Computed values

orthorhombic Ga2NSb (#26), uniaxial ε_[100] = +2.4%, ε_⊥ = 0 / PET-OMat-S (machine-learned potential) / min. optical phonon freq. at Γ (imag. as negative) 52.71 cm^-1
trigonal TiSc2SrO6 (#164) / DFT (PBEsol) / min. optical phonon freq. at Γ (imag. as negative) -222.9 cm^-1 / average high-frequency dielectric constant 5.522 / static refractive index n(0) averaged over directions 2.350
BaAg2GeSSe3 (P1), +2% uniaxial strain along [100] / DFT (PBEsol) / min. optical phonon freq. at Γ (imag. as negative) 30.93 cm^-1
Ga2Al5As5Sb2 (R3m) / DFT (r2SCAN) / min. optical phonon freq. at Γ (imag. as negative) 35.15 cm^-1 / mean phonon thermal conductivity κ_ph at a temperature of 300 K 31.28 W/(m K) / lattice contribution to the thermal conductivity normal to the c axis at 300 K 38.87 W/(m K) / average lattice thermal conductivity of the isotopically pure crystal at 300 K 31.58 W/(m K)
B2 AlPd, +2.4% biaxial (001) strain at constant perpendicular cell length / DFT (PBEsol) / min. optical phonon freq. at Γ (imag. as negative) 207.1 cm^-1
WC-type RuB, +3.6% biaxial (11-20) strain at constant perpendicular cell length / DFT (PBEsol) / min. optical phonon freq. at Γ (imag. as negative) 459.0 cm^-1
tetragonal SnHg2SiP4 (#82) / DFT (PBEsol) / min. optical phonon freq. at Γ (imag. as negative) 38.70 cm^-1 / lattice contribution to the thermal conductivity normal to the c axis at 300 K 3.129 W/(m K)
orthorhombic AuPdRhZr (#47), +1.6% uniaxial strain parallel to [010] / PET-MAD-S 1.6 (machine-learned potential) / min. optical phonon freq. at Γ (imag. as negative) 110.4 cm^-1
SrB2O4 (Cccm) / B3LYP / min. optical phonon freq. at Γ (imag. as negative) 52.46 cm^-1
cinnabar (HgS) (#154) / rev-vdW-DF2 / min. optical phonon freq. at Γ (imag. as negative) 36.14 cm^-1
trigonal Ca3Se2Te (#164) / hybrid DFT (HSE06) / min. optical phonon freq. at Γ (imag. as negative) 81.18 cm^-1
orthorhombic TaLu3N4 (#65) / PET-OMAD-S (machine-learned potential) / min. optical phonon freq. at Γ (imag. as negative) 103.3 cm^-1
triclinic AlGaZnSeTe3 (#1) / DFT (r2SCAN) / min. optical phonon freq. at Γ (imag. as negative) 65.16 cm^-1
tetragonal LiO (#136), +0.8% uniaxial strain parallel to [100] / hybrid DFT (HSE06) / min. optical phonon freq. at Γ (imag. as negative) 136.5 cm^-1
CaSnO3 (Cmcm), -2% uniaxial strain along [100] / DFT (PBEsol) / min. optical phonon freq. at Γ (imag. as negative) 86.70 cm^-1 / average high-frequency dielectric constant 4.290 / static refractive index n(0) averaged over directions 2.071
rhombohedral ZnK2Cs2As2 (#166), constrained to the Cs2K2ZnSb2 lattice / SevenNet-0 (machine-learned potential) / min. optical phonon freq. at Γ (imag. as negative) 31.34 cm^-1
trigonal SnCd5S5Te (#156), constrained to the Pb5SnS5Te lattice / MACE-MPA-0 (machine-learned potential) / min. optical phonon freq. at Γ (imag. as negative) -31.94 cm^-1
monoclinic RhFe5 (#12) / DFT (PBEsol) / min. optical phonon freq. at Γ (imag. as negative) 156.9 cm^-1
rhombohedral ScHBrI (#160) / rVV10 / min. optical phonon freq. at Γ (imag. as negative) 84.75 cm^-1
monoclinic SnTiS3Se (#6), pressurized to 8 GPa / r2SCAN+D3(BJ) / min. optical phonon freq. at Γ (imag. as negative) 65.04 cm^-1
tetragonal Al4AgNi (#123) / DFT (PBEsol) / min. optical phonon freq. at Γ (imag. as negative) 136.1 cm^-1
InGaS3 (Cmc21), +1.5% biaxial strain in the (010) plane / PET-OMat-S+D3(BJ) (machine-learned potential) / min. optical phonon freq. at Γ (imag. as negative) 40.12 cm^-1
monoclinic Zn3MgSe2Te2 (#6), constrained to the CdZn3Se2Te2 lattice / PET-OMat-S (machine-learned potential) / min. optical phonon freq. at Γ (imag. as negative) 40.28 cm^-1
In2Te (R-3m), at 2 GPa / MACE-MPA-0 (machine-learned potential) / min. optical phonon freq. at Γ (imag. as negative) 46.37 cm^-1